{"formula": "Y3Ag3Au2", "sg": "#189", "xc": "r2SCAN", "E_above_hull [meV/atom]": 38, "E_coh [eV/atom]": 4.05, "Fermi-level density of states [per eV per atom]": 0.52, "γ_band [mJ/(mol K²)]": 9.76, "density [g/cm^3]": 9.03, "energy of formation including the spin-orbit interaction [eV/atom]": -0.593}
{"formula": "LaPd6Te2", "sg": "#107", "xc": "r2SCAN", "E_above_hull [meV/atom]": 95, "E_coh [eV/atom]": 4.21, "Fermi-level density of states [per eV per atom]": 0.40, "γ_band [mJ/(mol K²)]": 8.46, "density [g/cm^3]": 9.35, "energy of formation including the spin-orbit interaction [eV/atom]": -0.532}
{"formula": "LuAuAl", "sg": "P-62m", "xc": "r2SCAN", "E_above_hull [meV/atom]": 0.0, "E_coh [eV/atom]": 4.63, "Fermi-level density of states [per eV per atom]": 0.48, "γ_band [mJ/(mol K²)]": 3.42, "density [g/cm^3]": 11.15, "energy of formation including the spin-orbit interaction [eV/atom]": -0.891}
{"formula": "Zr4CN3", "sg": "Pm-3m", "xc": "r2SCAN", "E_above_hull [meV/atom]": 5, "E_coh [eV/atom]": 7.33, "Fermi-level density of states [per eV per atom]": 0.29, "γ_band [mJ/(mol K²)]": 5.52, "density [g/cm^3]": 7.07}